Calculated properties

r2SCAN+rVV10 run on BiGe4Te5 (Immm) finished: energy above hull = 121 meV/atom, cohesive energy = 3.13 eV/atom, states at Fermi level = 0.37 per eV per atom, unenhanced Sommerfeld coefficient = 8.6 mJ/(mol K²), density = 6.86 g/cm³, formation energy with spin-orbit coupling = -0.004 eV/atom
r2SCAN+rVV10 run on IrCeI (P-3m1) finished: energy above hull = 18 meV/atom, cohesive energy = 5.64 eV/atom, states at Fermi level = 0.38 per eV per atom, unenhanced Sommerfeld coefficient = 2.67 mJ/(mol K²), density = 8.20 g/cm³, formation energy with spin-orbit coupling = -1.156 eV/atom
r2SCAN+rVV10 run on La6As3P2Te (C2/m) finished: energy above hull = 12 meV/atom, cohesive energy = 5.53 eV/atom, states at Fermi level = 0.21 per eV per atom, unenhanced Sommerfeld coefficient = 5.8 mJ/(mol K²), density = 5.85 g/cm³, formation energy with spin-orbit coupling = -1.856 eV/atom
r²SCAN run on Zn9Mg2Sr3 (Immm) finished: energy above hull = 8 meV/atom, cohesive energy = 1.80 eV/atom, states at Fermi level = 0.40 per eV per atom, unenhanced Sommerfeld coefficient = 13.2 mJ/(mol K²), density = 5.10 g/cm³
r²SCAN run on AuLi2 (Pnma) finished: energy above hull = 0.0 meV/atom, cohesive energy = 2.65 eV/atom, states at Fermi level = 0.29 per eV per atom, unenhanced Sommerfeld coefficient = 2.04 mJ/(mol K²), density = 7.56 g/cm³, formation energy with spin-orbit coupling = -0.464 eV/atom
r²SCAN run on Au2EuCaGe2 (Imm2) finished: energy above hull = 7 meV/atom, cohesive energy = 3.94 eV/atom, states at Fermi level = 0.35 per eV per atom, unenhanced Sommerfeld coefficient = 5.04 mJ/(mol K²), density = 9.34 g/cm³, formation energy with spin-orbit coupling = -0.809 eV/atom
r²SCAN run on CuPd4Ca2As3 (P-4m2) finished: energy above hull = 58 meV/atom, cohesive energy = 4.03 eV/atom, states at Fermi level = 0.47 per eV per atom, unenhanced Sommerfeld coefficient = 11.2 mJ/(mol K²), density = 7.14 g/cm³
r²SCAN run on Sn2Pd5Y (Immm) finished: energy above hull = 54 meV/atom, cohesive energy = 4.55 eV/atom, states at Fermi level = 0.40 per eV per atom, unenhanced Sommerfeld coefficient = 7.60 mJ/(mol K²), density = 9.42 g/cm³, formation energy with spin-orbit coupling = -0.656 eV/atom
r²SCAN run on V2Rh9Pd (P4/mmm) finished: energy above hull = 20 meV/atom, cohesive energy = 5.47 eV/atom, states at Fermi level = 0.83 per eV per atom, unenhanced Sommerfeld coefficient = 23.5 mJ/(mol K²), density = 11.51 g/cm³
r²SCAN run on GaMg4Ba5 (P4/mmm) finished: energy above hull = 50 meV/atom, cohesive energy = 2.10 eV/atom, states at Fermi level = 0.75 per eV per atom, unenhanced Sommerfeld coefficient = 17.7 mJ/(mol K²), density = 3.54 g/cm³
r²SCAN run on InPd2Sr (P63/mmc) finished: energy above hull = 13 meV/atom, cohesive energy = 3.79 eV/atom, states at Fermi level = 0.44 per eV per atom, unenhanced Sommerfeld coefficient = 4.12 mJ/(mol K²), density = 7.27 g/cm³
r²SCAN run on GaMgSc3 (Cmcm) finished: energy above hull = 48 meV/atom, cohesive energy = 3.62 eV/atom, states at Fermi level = 0.69 per eV per atom, unenhanced Sommerfeld coefficient = 8.10 mJ/(mol K²), density = 3.56 g/cm³